At the r²SCAN, harmonic level, orthorhombic Ta3Re2B2 (#65) shows a ratio of the upper to the lower edge of the first phononic band gap (r2SCAN, 1 if gapless) of 2.20, a r2SCAN zero-point vibrational energy of 53.7 meV per atom and an entropy of lattice vibrations at 298 K at the r2SCAN level of 172.2 J/(mol K).
At the PBEsol+DMFT level, rhombohedral CaCoPd2Ga4 (#166) shows a Sommerfeld coefficient γ of 15.976 mJ/(mol K²).
At the r²SCAN level, Y2FeIn3 (P63/mmc) shows a hull distance of 163 meV per atom, a cohesive energy of 3.71 eV per atom, a density of states at the Fermi energy of 0.56 per eV per atom, a band-structure Sommerfeld coefficient γ_band of 7.92 mJ/(mol K²) and a calculated density of 6.95 g/cm3.
At the r²SCAN+rVV10 level, La6Co2Pt (P-31m) shows a hull distance of 133 meV per atom, a cohesive energy of 4.81 eV per atom, a density of states at the Fermi energy of 0.91 per eV per atom, a band-structure Sommerfeld coefficient γ_band of 19.26 mJ/(mol K²), a calculated density of 6.57 g/cm3 and a spin-orbit-corrected formation energy per atom of -0.188 eV per atom.
At the r²SCAN+rVV10 level, C16H14K2N6O5 (C2) shows an isochoric molar heat capacity at 50 K of 116 J/(mol K), an isochoric molar heat capacity at 100 K of 206 J/(mol K), an isochoric molar heat capacity at 200 K of 327 J/(mol K), an isochoric molar heat capacity at 298 K of 439 J/(mol K), an isochoric molar heat capacity at 600 K of 697 J/(mol K) and an isochoric molar heat capacity at 1000 K of 864 J/(mol K).
At the r²SCAN level, cubic TiTaMoRh (#216) shows a hull distance of 25 meV per atom, a cohesive energy of 6.43 eV per atom, a density of states at the Fermi energy of 0.36 per eV per atom, a band-structure Sommerfeld coefficient γ_band of 3.40 mJ/(mol K²), a calculated density of 11.37 g/cm3 and a spin-orbit-corrected formation energy per atom of -0.504 eV per atom.
According to r²SCAN, tetragonal Li2CN2 (lithium cyanamide) (#139) has a S_vib(50 K) of 3.0 J/(mol K), a S_vib(100 K) of 13.0 J/(mol K), a S_vib(200 K) of 42.0 J/(mol K), a S_vib(298 K) of 70.0 J/(mol K), a S_vib(600 K) of 135.5 J/(mol K) and a S_vib(1000 K) of 191.5 J/(mol K).
At the r²SCAN level, orthorhombic V6CrRu (#65) shows a hull distance of 26 meV per atom, a cohesive energy of 4.89 eV per atom, a density of states at the Fermi energy of 1.10 per eV per atom, a band-structure Sommerfeld coefficient γ_band of 20.64 mJ/(mol K²) and a calculated density of 7.38 g/cm3.